First-principles data

Task: estimate the GFN1-xTB (tight binding) result for GaAl5SbAs5 (P3m1).
Answer: lowest optical-branch frequency at the BZ center (negative for an imaginary mode) -39.16 cm⁻¹

Q: What does r2SCAN+rVV10 give for FeScAlCrTe6 (P21/m)?
A: The maximum local magnetic moment is 3.40 Bohr magnetons, the saturation magnetic polarisation J_s is 0.00 T and the FM stabilisation energy against the most favourable competing order is -90 meV per magnetic atom.

Q: What does r²SCAN give for ordered Ga0.75Al0.25N(001) (Pm) (terminated by GaN over AlN, from the bulk band edges)?
A: The surface ionization energy is 6.0 eV.

Q: What does r²SCAN give for Sr2AgAu3Ge4 (P-4m2)?
A: The interband contribution to ε_2 at 0.5 eV is 71, the interband contribution to ε_2 at 0.75 eV is 37, the interband contribution to ε_2 at 1 eV is 31, the interband contribution to ε_2 at 1.25 eV is 22, the interband contribution to ε_2 at 1.5 eV is 15 and the interband contribution to ε_2 at 2 eV is 9.1.

Task: estimate the r²SCAN result for Sr2Pd3CuAl4 (P-4m2).
Answer: Sr 4d PDOS at E_F (states/eV/Sr atom) 0.55, Pd 4d PDOS at E_F (states/eV/Pd atom) 0.21, Cu 3d PDOS at E_F (states/eV/Cu atom) 0.10 and Al 3p PDOS at E_F (states/eV/Al atom) 0.64

Q: What does r2SCAN+rVV10 with HSE06 band edges give for cubic CdS (110) on α-Mg3Sb2 (10-11)?
A: The valence band offset (CdS relative to Mg3Sb2) is -1.73 eV and the conduction band offset (CdS relative to Mg3Sb2) is -0.137 eV.

Q: What does r²SCAN give for the (010) surface of GaAlAsSb (Cm) (13.3 Å film)?
A: The DOS within ~0.2 eV of E_F is 0.313 states/eV per atom.

Q: What does r2SCAN+U+rVV10 give for CoNpI6 (C2/m)?
A: The electron effective mass is 8.70 m_e.